First-principles data

Compound; Symmetry; Functional; Result
Y2Pt4PbGa; P312; DFT (PBEsol); "unit cell volume 465.8 Å³; number of atoms in the cell 24"
AsInO4; Cmcm, orthorhombic; r2SCAN meta-GGA; unit cell volume (24 atoms) 315.9 Å³